{"compound": "NbSi", "space_group": "Cmcm", "method": "r2SCAN", "44 component of the elastic stiffness tensor in Voigt notation [GPa]": 96.9, "55 component of the elastic stiffness tensor in Voigt notation [GPa]": 154, "66 component of the elastic stiffness tensor in Voigt notation [GPa]": 104}
{"compound": "In3Au10", "space_group": "P63/m", "method": "r2SCAN", "11 component of the elastic stiffness tensor in Voigt notation [GPa]": 157, "12 component of the elastic stiffness tensor in Voigt notation [GPa]": 122, "13 component of the elastic stiffness tensor in Voigt notation [GPa]": 120, "33 component of the elastic stiffness tensor in Voigt notation [GPa]": 151, "44 component of the elastic stiffness tensor in Voigt notation [GPa]": 19.7}
{"compound": "YRuSb2", "space_group": "P4/nmm", "method": "r2SCAN", "11 component of the elastic stiffness tensor in Voigt notation [GPa]": 158, "12 component of the elastic stiffness tensor in Voigt notation [GPa]": 74.2, "13 component of the elastic stiffness tensor in Voigt notation [GPa]": 51.1, "33 component of the elastic stiffness tensor in Voigt notation [GPa]": 127, "44 component of the elastic stiffness tensor in Voigt notation [GPa]": 45.2, "66 component of the elastic stiffness tensor in Voigt notation [GPa]": 69.5}
{"compound": "V4CoNiO12", "space_group": "P1", "method": "r2SCAN+U", "11 component of the elastic stiffness tensor in Voigt notation [GPa]": 122, "12 component of the elastic stiffness tensor in Voigt notation [GPa]": 47.8, "13 component of the elastic stiffness tensor in Voigt notation [GPa]": 47.1, "22 component of the elastic stiffness tensor in Voigt notation [GPa]": 117, "23 component of the elastic stiffness tensor in Voigt notation [GPa]": 33.4, "33 component of the elastic stiffness tensor in Voigt notation [GPa]": 116}